Computed values

1. MgIn2GeN4 [I-4]: PBEsol (remark: doubtful) mean electronic relative permittivity 6.979, mean lattice thermal conductivity at 300 K 41.81 W/(m K), lattice thermal conductivity across the c axis at 300 K 41.94 W/(m K), lattice thermal conductivity along the c axis at 300 K 41.54 W/(m K), mean lattice thermal conductivity at 300 K with a single isotope of each element 42.73 W/(m K), long-wavelength refractive index (mean over directions) 2.642
2. titania [P42/nmc]: PBE mean electronic relative permittivity 7.860, long-wavelength refractive index (mean over directions) 2.804, birefringence (extraordinary less ordinary index) -0.481; vs observed: TiO2 (phase not stated): refractive index = 2.7 (in the visible); TiO2 (rutile, P42/mnm): electronic permittivity = 7.37 (weighted mean over directions), size of the birefringence = 0.287 (mean value)
3. CaCP2 [R-3m]: PBEsol (remark: doubtful) mean electronic relative permittivity 9.458, long-wavelength refractive index (mean over directions) 3.075
4. ordered Rb0.25Na0.75Br [Pm-3m]: PBEsol mean electronic relative permittivity 2.816, long-wavelength refractive index (mean over directions) 1.678, birefringence (extraordinary less ordinary index) 0.000
5. GaBPSb [P3m1]: PBEsol (remark: doubtful) mean electronic relative permittivity 11.47, mean lattice thermal conductivity at 300 K 68.80 W/(m K), lattice thermal conductivity across the c axis at 300 K 76.07 W/(m K), lattice thermal conductivity along the c axis at 300 K 54.26 W/(m K), mean lattice thermal conductivity at 300 K with a single isotope of each element 72.55 W/(m K), long-wavelength refractive index (mean over directions) 3.386
6. InBN2 [P-4m2]: PBEsol (remark: doubtful) mean electronic relative permittivity 8.102, long-wavelength refractive index (mean over directions) 2.846
7. YAlN2 [P3m1]: PBEsol mean electronic relative permittivity 6.255
8. HfNiGe [F-43m]: PBEsol (remark: doubtful) mean electronic relative permittivity 19.64, mean lattice thermal conductivity at 300 K 19.12 W/(m K), mean lattice thermal conductivity at 300 K with a single isotope of each element 19.91 W/(m K), long-wavelength refractive index (mean over directions) 4.432